DFT results

We ran r²SCAN on La2Rh3ZnGa4 (space group P-4m2) and found that its Vzz at the La nucleus is 5.00 ×10²¹ V/m², its asymmetry parameter η of the La EFG tensor is 0.41, its modulus of the lanthanum nuclear quadrupole coupling e²Qq/h is 24.9 MHz, its highest zero-field quadrupole resonance frequency of the La nuclei is 5.24 MHz, its Vzz at the Zn nucleus is 0.85 ×10²¹ V/m² and its asymmetry parameter η of the Zn EFG tensor is 0.00.
We ran r²SCAN on K3Pd2H4 (space group No. 63) and found that its Vzz at the H nucleus is -0.47 ×10²¹ V/m², its asymmetry parameter η of the H EFG tensor is 0.14, its modulus of the hydrogen nuclear quadrupole coupling e²Qq/h is 0.032 MHz and its highest zero-field quadrupole resonance frequency of the H nuclei is 0.025 MHz.
When LiHCl2 (space group Cm) is calculated with r²SCAN+rVV10, the Vzz at the Li nucleus is 0.077 ×10²¹ V/m², the asymmetry parameter η of the Li EFG tensor is 0.60, the modulus of the lithium nuclear quadrupole coupling e²Qq/h is 0.074 MHz, the highest zero-field quadrupole resonance frequency of the Li nuclei is 0.039 MHz, the Vzz at the H nucleus is 1.90 ×10²¹ V/m² and the asymmetry parameter η of the H EFG tensor is 0.01.
When Mo2Ru5SiB2 (space group P4/mbm) is calculated with r²SCAN, the Vzz at the Mo nucleus is -8.36 ×10²¹ V/m², the asymmetry parameter η of the Mo EFG tensor is 0.85, the modulus of the molybdenum nuclear quadrupole coupling e²Qq/h is 4.45 MHz, the highest zero-field quadrupole resonance frequency of the Mo nuclei is 1.21 MHz, the Vzz at the Si nucleus is 2.24 ×10²¹ V/m² and the asymmetry parameter η of the Si EFG tensor is 0.00.